Computed values

| compound | symmetry | theory | result |
|---|---|---|---|
| C7H6N4 | P21/c | r²SCAN+rVV10 | conventional cell volume 652.8 Å³; number of formula units Z 4; volume per atom 9.600 Å³ |
| AgCuSi | F-43m | PBEsol | unit cell volume 187.9 Å³; number of formula units Z 4 |
| SrIrIn2 | Cmcm | PBEsol | conventional cell volume (Z = 4) 375.5 Å³ |
| Ag3Co3Sn2 | R3m | SevenNet-l3i5 (machine-learned potential) | volume of the unit cell (hexagonal axes, 24 atoms) 381.0 Å³ |
| Sr2RhCu3Sb4 | P-4m2 | r2SCAN | conventional cell volume (Z = 1) 224.1 Å³; volume per atom 22.41 Å³ |
| SrSi2-type BaSi2 | - | r²SCAN+rVV10 | unit cell volume 302.8 Å³; number of atoms in the cell 12 |
| CaZn | Cmcm | r²SCAN+rVV10 | volume of the unit cell 206.0 Å³; number of atoms in the cell 8 |
| CsTlSe2 | I4/mcm | PBEsol | conventional cell volume 530.5 Å³; number of formula units Z 4; volume per atom 33.16 Å³ |
| In3AlGa3P2As5 | Cm | r²SCAN+D3(BJ)-ATM | unit cell volume (28 atoms) 674.3 Å³ |
| Rb2KMn2F7 | I4/mmm | r²SCAN+U | unit cell volume 395.0 Å³; number of atoms in the cell 24 |
| Cs2NaBiI6 | I4/m | r²SCAN+rVV10 | unit cell volume 898.8 Å³; number of atoms in the cell 20 |
| Co3CuAl4 | P4/mmm | r²SCAN+rVV10 | conventional cell volume 92.62 Å³; number of formula units Z 1 |
| Na3Ce2SmS6 | C2/m | r2SCAN | cell volume V (24 atoms) 588.2 Å³ |
| Ta2NbAsP2 | Amm2 | MACE-MPA-0 (machine-learned potential) | volume of the unit cell (Z = 2) 193.2 Å³ |
| rock-salt NbC | Fm-3m | r²SCAN+rVV10 | volume of the conventional unit cell 91.21 Å³; number of atoms in the cell 8 |
| ZrCoAs | Pnma | r2SCAN | cell volume V 180.8 Å³; number of formula units Z 4 |
| CsCl-type MnNi | - | LDA | volume of the unit cell 22.68 Å³; number of formula units Z 1; volume per atom 11.34 Å³ |
| NaAlS2 | P-3m1 | WC | volume of the conventional unit cell 72.37 Å³; number of atoms in the cell 4 |
| ordered In0.5Al0.5P0.5Sb0.5 | Pmm2 | PET-OMat-S (machine-learned potential) | unit cell volume (4 atoms) 111.9 Å³; volume per atom 27.99 Å³ |
| Rh2TaGe | I4/mmm | r2SCAN | cell volume (Z = 2) 117.7 Å³ |
| InZr4N4 | I4/mmm | r2SCAN | unit cell volume 258.3 Å³; number of atoms in the cell 18 |
| NaCu2CrCl6 | R-3 | PBE | conventional cell volume (hexagonal axes) 680.4 Å³; number of formula units Z 3 |
| Bi2In2Te5 | P-3m1 | rev-vdW-DF2 | cell volume (9 atoms) 296.3 Å³; volume per atom 32.92 Å³ |
| Cu3As | Pmmn | r2SCAN | volume of the conventional unit cell 102.6 Å³; number of atoms in the cell 8 |